Simulation summary

Compound	Functional	Remark	Result
Pm-3m MgPd(110) on Pm-3m NbIr3(110)	r²SCAN+rVV10	-	ideal work of separation 3.71 J m⁻²; shortest nearest-neighbour distance across the interface 2.55 Å; contact potential difference Φ(MgPd) − Φ(NbIr₃) -0.47 eV
rhombohedral KLaO₂(10-14) on trigonal La₂O₃(01-11)	r²SCAN+rVV10	-	ideal work of separation 0.86 J m⁻²; shortest nearest-neighbour distance across the interface 2.37 Å; interface dipole -1.13 eV
Ni(001) deposited on ScN(001) (rock salt structure)	r²SCAN+rVV10	this method failed its lab check	ideal work of separation 2.12 J m⁻²; effective work of adhesion min(W_sep, 2γ_metal) 2.12 J m⁻²; wetting angle θ 106 °
face-centered cubic Au(111) on β-Li₃Sb(100), lattice match 4	r²SCAN+rVV10	this method failed a lab check: work of separation	ideal work of separation 1.50 J m⁻²
cubic TiC(100) on cubic TaN(100), lattice match 2	r²SCAN+rVV10	-	ideal work of separation 2.08 J m⁻²; shortest nearest-neighbour distance across the interface 2.08 Å; contact potential difference Φ(TiC) − Φ(TaN) 1.47 eV
tetragonal TiGa₃(101) on orthorhombic Cu₂SnTe₃(121)	r²SCAN+rVV10	-	ideal work of separation 1.77 J m⁻²; shortest nearest-neighbour distance across the interface 2.54 Å; contact potential difference Φ(TiGa₃) − Φ(Cu₂SnTe₃) -0.440 eV
β-BaCu₄S₃(011) on hexagonal CaIn₂P₂(10-10)	r²SCAN+rVV10	-	ideal work of separation 0.65 J m⁻²; shortest nearest-neighbour distance across the interface 2.27 Å; interface dipole 1.12 eV
cubic LaSb(100) on ilmenite-type CaSnO₃(0001)	r²SCAN+rVV10	this method failed a lab check: work of separation	ideal work of separation 0.688 J m⁻²
P4/nmm WO3(001) on R-3m SrCN2(01-12)	r²SCAN+rVV10	-	ideal work of separation 0.46 J m⁻²; shortest nearest-neighbour distance across the interface 2.44 Å; interface dipole 1.55 eV
P4mm PbTiO3(100) on P-4m2 AlInAs2(112) [zincblende (110)], fit 2	r²SCAN+rVV10	-	ideal work of separation 0.938 J m⁻²; shortest nearest-neighbour distance across the interface 1.81 Å; interface dipole -1.05 eV
hexagonal Pm(0001) on fcc Cu(100), lattice match 4	r²SCAN+rVV10	-	ideal work of separation 2.74 J m⁻²; shortest nearest-neighbour distance across the interface 2.69 Å; contact potential difference Φ(Pm) − Φ(Cu) -1.27 eV
α-Co₂Si(001) on rhombohedral InSe(0001)	r²SCAN+rVV10	this method failed a lab check: work of separation	ideal work of separation 1.05 J m⁻²
monoclinic As₂Te₃(100) on hexagonal ZnO(10-10)	r²SCAN+rVV10	-	ideal work of separation 0.37 J m⁻²; shortest nearest-neighbour distance across the interface 2.74 Å; interface dipole -0.65 eV
orthorhombic NiGe(001) on scheelite-type CaZnF₄(001)	r²SCAN+rVV10	this method failed a lab check: work of separation	ideal work of separation 0.59 J m⁻²
cubic HoTl(110) on NaCl-type HgPo(110)	r²SCAN+rVV10	-	ideal work of separation 1.86 J m⁻²; shortest nearest-neighbour distance across the interface 2.98 Å; contact potential difference Φ(HoTl) − Φ(HgPo) -0.667 eV
P42/mnm TaO2(110) on C2/m BiSe2(10-1)	r²SCAN+rVV10	this method failed a lab check: work of separation	ideal work of separation 1.16 J m⁻²
CuAu(101) on AlF3(10−10) (rhombohedral trifluoride structure)	r²SCAN+rVV10	this method failed a lab check: a work of adhesion's change between two substrates	ideal work of separation 0.270 J m⁻²; effective work of adhesion min(W_sep, 2γ_metal) 0.266 J m⁻²; wetting angle θ 144 °
rhombohedral MgAl₂Se₄(0001) on rhombohedral RbLaSe₂(0001)	r²SCAN+rVV10	-	ideal work of separation 0.132 J m⁻²; shortest nearest-neighbour distance across the interface 3.43 Å; interface dipole 0.748 eV
hexagonal Ti(0001) on orthorhombic Ti₆Ge₅(010)	r²SCAN+rVV10	-	ideal work of separation 4.16 J m⁻²; shortest nearest-neighbour distance across the interface 2.56 Å; contact potential difference Φ(Ti) − Φ(Ti₆Ge₅) -0.18 eV
cubic ZrO₂(110) on tetragonal BaTiO₃(110)	r²SCAN+rVV10	-	ideal work of separation 1.77 J m⁻²; shortest nearest-neighbour distance across the interface 1.86 Å
TiO₂(100) (P4₂/mnm) on cubic GeTe(100)	r²SCAN+rVV10	-	ideal work of separation 0.29 J m⁻²; shortest nearest-neighbour distance across the interface 2.00 Å; interface dipole 0.74 eV
MgCu2-type YPt₂(111) on trigonal Ta₂C(0001)	r²SCAN+rVV10	-	ideal work of separation 4.97 J m⁻²; shortest nearest-neighbour distance across the interface 2.71 Å; contact potential difference Φ(YPt₂) − Φ(Ta₂C) -0.112 eV
Pt(111) on HfO2(101) (tetragonal zirconia structure)	r²SCAN+rVV10	this method failed a lab check: a work of adhesion's change between two substrates	ideal work of separation 1.30 J m⁻²; effective work of adhesion min(W_sep, 2γ_metal) 1.30 J m⁻²; wetting angle θ 112 °
hexagonal YSi₂(10-11) on orthorhombic GeAsSe(001)	r²SCAN+rVV10	this method failed a lab check: work of separation	ideal work of separation 0.352 J m⁻²
tetragonal RbN₃(100) on rhombohedral SnSb₂Te₄(0001)	r²SCAN+rVV10	-	ideal work of separation 0.215 J m⁻²; shortest nearest-neighbour distance across the interface 3.42 Å; interface dipole -0.317 eV
cubic GaP(100) on monoclinic Gd₃BiO₃(100)	r²SCAN+rVV10	-	ideal work of separation 1.11 J m⁻²; shortest nearest-neighbour distance across the interface 1.89 Å; interface dipole 1.08 eV
R-3m LaCuO2(01-12) on P4mm BaTiO3(100)	r²SCAN+rVV10	-	ideal work of separation 1.68 J m⁻²; shortest nearest-neighbour distance across the interface 1.85 Å; interface dipole -0.81 eV
3C-Ag(100) on cubic PbSe(100)	r²SCAN+rVV10	this method failed a lab check: work of separation	ideal work of separation 0.986 J m⁻²
Ba(110) on Ti5Si3(10−10) (Mn5Si3 structure)	r²SCAN+rVV10	-	ideal work of separation 1.83 J m⁻²; effective work of adhesion min(W_sep, 2γ_metal) 0.80 J m⁻²; wetting angle θ 0 °; interfacial spacing d 2.31 Å
cubic LaPt₂(111) on monoclinic MgV₂O₆(001)	r²SCAN+rVV10	this method failed a lab check: work of separation	ideal work of separation 3.02 J m⁻²
hexagonal Ti₂AlC(0001) on tetragonal CdZnTe₂(100) [zincblende (110)]	r²SCAN+rVV10	this method failed a lab check: work of separation	ideal work of separation 2.31 J m⁻²
3C-Ag(110) on full-Heusler Co₂FeAl(110)	r²SCAN+rVV10	-	ideal work of separation 2.68 J m⁻²; shortest nearest-neighbour distance across the interface 2.61 Å; contact potential difference Φ(Ag) − Φ(Co₂FeAl) -0.606 eV